First-principles data

NdPdP in P6₃/mmc, #194, H interstitial defect / r2SCAN (remark: 4f moments left out) / change in total cell magnetisation on addition of one hydrogen atom: 0.00 μ_B